crystal	symmetry	theory	remark	result
Hf-Cu-Zn compound HfCu<sub>4</sub>Zn	F-43m, #216	revTPSS	-	unit cell volume (Z = 4) 315.4 Å³; volume per atom 13.14 Å³
potassium zirconium tantalum oxide (K<sub>2</sub>ZrTaO<sub>6</sub>)	Fm-3m, #225	DFT (LDA)	-	unit cell volume 528.7 Å³; number of formula units Z 4; volume per atom 13.22 Å³
Cr-Zn-Ir compound CrZn<sub>4</sub>Ir<sub>4</sub>	Cm, #8	DFT-r2SCAN	-	unit cell volume 249.4 Å³; number of formula units Z 2
Lu<sub>4</sub>AsTe<sub>3</sub>	Cmmm, #65	PET-OMAD-S (machine-learned potential)	-	unit cell volume 417.5 Å³; number of atoms in the cell 16
SrGa<sub>2</sub>GeO<sub>6</sub>	C2/m, #12	DFT-r2SCAN	-	unit cell volume 259.8 Å³; number of formula units Z 2
Zr2CrN	R-3m	HSE03	-	unit cell volume (hexagonal axes, Z = 3) 203.5 Å³
rubidium chloride (RbCl<sub>3</sub>)	P6<sub>3</sub>/mmc, #194	r²SCAN+rVV10	-	unit cell volume (Z = 2) 224.1 Å³; volume per atom 28.01 Å³
barium rhodium silicide (BaRh<sub>6</sub>Si<sub>4</sub>)	P-6m2, #187	DFT-HSE06	-	unit cell volume 163.6 Å³; number of atoms in the cell 11
Zr-Pb compound Zr<sub>5</sub>Pb<sub>3</sub>	P6<sub>3</sub>/mcm, #193	DFT-HSE06	-	unit cell volume 372.0 Å³; number of atoms in the cell 16; volume per atom 23.25 Å³
platinum rhodium sulfide (Pt<sub>2</sub>RhS<sub>6</sub>)	C2/m, #12	r²SCAN+rVV10	-	unit cell volume (Z = 2) 340.7 Å³; volume per atom 18.93 Å³
lanthanum silver gold germanide (La<sub>2</sub>AgAuGe<sub>2</sub>)	P-6m2, #187	DFT-r2SCAN	-	unit cell volume 144.5 Å³; number of atoms in the cell 6; volume per atom 24.09 Å³
iridium indium sulfide (IrInS)	Pmn2<sub>1</sub>, #31	DFT-r2SCAN	-	unit cell volume 110.9 Å³; number of atoms in the cell 6
Mn-Ni compound MnNi<sub>5</sub>	Imm2, #44	DFT-r2SCAN	not the ground state; doubtful	unit cell volume (Z = 2) 131.9 Å³
AsP<sub>3</sub>Nb<sub>4</sub>O<sub>16</sub>	P1, #1	DFT-PBEsol	-	unit cell volume 311.8 Å³; number of formula units Z 1; volume per atom 12.99 Å³
scandium indium gallium selenide (Sc<sub>2</sub>InGaSe<sub>6</sub>)	R3, #146	DFT-PBEsol	-	unit cell volume (hexagonal axes) 709.7 Å³; number of atoms in the cell 30
Ga<sub>2</sub>NP	P3m1, #156	DFT (LDA)	-	unit cell volume 172.6 Å³; number of formula units Z 3; volume per atom 14.38 Å³
rhodium beryllium tin boride (Rh<sub>6</sub>BeSn<sub>5</sub>B)	P-62m, #189	DFT-r2SCAN	-	unit cell volume (13 atoms) 211.4 Å³
Sn<sub>2</sub>Si<sub>3</sub>C<sub>2</sub>Ge<sub>3</sub>	R3m, #160	DFT-PBEsol	-	unit cell volume (hexagonal axes) 570.4 Å³; number of formula units Z 3; volume per atom 19.01 Å³
silver lithium selenide (AgLi<sub>3</sub>Se<sub>2</sub>)	R-3m, #166	PET-MAD-S 1.6 (machine-learned potential)	-	unit cell volume (hexagonal axes, 18 atoms) 318.0 Å³
barium chromium sulfide (Ba<sub>3</sub>Cr<sub>2</sub>S<sub>6</sub>)	R-3c, #167	DFT-r2SCAN	-	unit cell volume (hexagonal axes, Z = 6) 1573 Å³
Mg-Ga compound Mg<sub>2</sub>Ga	P-62m, #189	DFT-r2SCAN	-	unit cell volume 177.6 Å³; number of atoms in the cell 9
Y<sub>2</sub>SbTe	C2/m, #12	MACE-MPA-0 (machine-learned potential)	-	unit cell volume 236.9 Å³; number of formula units Z 2; volume per atom 29.61 Å³
lanthanum manganese niobium nitride (La<sub>2</sub>MnNbN<sub>5</sub>)	Cmc2<sub>1</sub>, #36	DFT-r2SCAN	-	unit cell volume (36 atoms) 496.8 Å³
RbLiZnS2	I-4m2	DFT-PBEsol	-	unit cell volume (10 atoms) 209.5 Å³